Calculated properties

CsVO(PO4) in P212121 by r²SCAN+U -> shear modulus of elasticity 14.2 GPa, modulus of elasticity 36.5 GPa, ν 0.29, theoretical density 3.53 g/cm^3, B 27.7 GPa, elastic anisotropy index Aᵁ 0.81
Ni4ZnGa3 in P4/mmm by r²SCAN -> shear modulus of elasticity 48.0 GPa, modulus of elasticity 132 GPa, ν 0.37, theoretical density 8.93 g/cm^3, B 175 GPa, elastic anisotropy index Aᵁ 7.7
La3Ru2Ga2 in P21/m by r²SCAN -> shear modulus of elasticity 22 GPa, modulus of elasticity 60 GPa
Sr3Ta2O8 in C2/c by r²SCAN -> shear modulus of elasticity 39 GPa, modulus of elasticity 103 GPa
Ba2NiRh2 in Immm by r²SCAN -> shear modulus of elasticity 19.9 GPa, modulus of elasticity 53.9 GPa, ν 0.36, theoretical density 7.63 g/cm^3, B 59.9 GPa, elastic anisotropy index Aᵁ 0.90
YNbFe4 in F-43m by r²SCAN -> shear modulus of elasticity 69.5 GPa, modulus of elasticity 174 GPa, ν 0.25, theoretical density 7.40 g/cm^3, B 118 GPa, elastic anisotropy index Aᵁ 0.07
ScNi5P2 in Immm by r²SCAN -> shear modulus of elasticity 81.9 GPa, modulus of elasticity 214 GPa, ν 0.31, theoretical density 6.85 g/cm^3, B 186 GPa, elastic anisotropy index Aᵁ 0.43
Co2Si3P in P-4m2 by r²SCAN -> shear modulus of elasticity 66 GPa, modulus of elasticity 175 GPa
GaBr2 in R3c by r²SCAN+rVV10 -> shear modulus of elasticity 4.4 GPa, modulus of elasticity 11.9 GPa, ν 0.35, theoretical density 4.12 g/cm^3, B 13.1 GPa, elastic anisotropy index Aᵁ 2.2; vs observed: GaBr2 (phase not stated): density = 3.46 g/cm³
Ti2Co3Si2 in R3m by r²SCAN -> shear modulus of elasticity 99.9 GPa, modulus of elasticity 257 GPa, ν 0.29, theoretical density 6.22 g/cm^3, B 199 GPa, elastic anisotropy index Aᵁ 0.20
Sr4Ni3C5 in C2/m by r²SCAN -> shear modulus of elasticity 29.5 GPa, modulus of elasticity 78.1 GPa, ν 0.32, theoretical density 4.59 g/cm^3, B 73.5 GPa, elastic anisotropy index Aᵁ 2.5
Y8Sn3AsTe4 in R-3m by r²SCAN+rVV10 -> shear modulus of elasticity 39.1 GPa, modulus of elasticity 96.9 GPa, ν 0.24, theoretical density 5.90 g/cm^3, B 62.1 GPa, elastic anisotropy index Aᵁ 0.96
Sr3CaO4 in Cmmm by r²SCAN -> shear modulus of elasticity 63.3 GPa, modulus of elasticity 156 GPa, ν 0.23, theoretical density 4.66 g/cm^3, B 98.1 GPa, elastic anisotropy index Aᵁ 0.03
YMgScS4 in Imma by r²SCAN -> shear modulus of elasticity 28.1 GPa, modulus of elasticity 74.4 GPa, ν 0.32, theoretical density 2.94 g/cm^3, B 70.2 GPa, elastic anisotropy index Aᵁ 0.49
zinc-blende CdS in F-43m by r²SCAN+rVV10 -> shear modulus of elasticity 16 GPa, modulus of elasticity 44 GPa; vs observed: CdS (P63mc): Young's modulus = 45 GPa; CdS (hexagonal, P63mc): shear modulus = 15 GPa (293 K, polycrystal average from single-crystal data)
Tc2FeAl3 in Pmmm by r²SCAN -> shear modulus of elasticity 66 GPa, modulus of elasticity 175 GPa